Computed values

## Na2CeSb2S6 [C2/m]
r²SCAN+rVV10 results
volume per atom: 24.7 Å^3/atom

## Ca2SrSn2O7 [I4/mmm]
DFT-r2SCAN results
volume per atom: 13.6 Å^3/atom

## C11H12Cl2N6O [P-1]
r²SCAN+rVV10 results
volume per atom: 9.9 Å^3/atom

## Ti8Ni [I4/mmm]
DFT-PBEsol results
volume per atom: 15.6 Å^3/atom

## PbRuO3 [P21/m], pressurized to 4 GPa
rVV10 results
volume per atom: 13.1 Å^3/atom

## LiCdSBr [P3m1]
r²SCAN+rVV10 results
volume per atom: 25.0 Å^3/atom

## NbMoAl6 [P4/mmm]
DFT-HSE06 results
volume per atom: 15.3 Å^3/atom

## NaTcO(AsO4) [C2/c]
DFT-r2SCAN results
volume per atom: 12.3 Å^3/atom

## AuNi2InSn4 [P-3m1], (11-20) plane strained biaxially by -1%
DFT-PBEsol results
volume per atom: 20.1 Å^3/atom

## YSc3Ga2N6 [P2/m]
rVV10 results
volume per atom: 11.9 Å^3/atom

## InGaAlN3 [P3m1], uniaxial [0001] strain of +1%
PET-OMAD-S (machine-learned potential) results
volume per atom: 12.5 Å^3/atom

## Ca2NiZn2 [Ibam]
DFT-r2SCAN results
volume per atom: 23.7 Å^3/atom

## Na3PbIn3O8 [R-3m]
DFT-r2SCAN results
volume per atom: 13.5 Å^3/atom

## Y2Pt2Cd [C2/m]
DFT-r2SCAN results
volume per atom: 21.7 Å^3/atom

## Hg2ReO5 [P-1]
r²SCAN+rVV10 results
volume per atom: 17.3 Å^3/atom

## Mg3Al [Pm-3m]
DFT-r2SCAN results
volume per atom: 20.6 Å^3/atom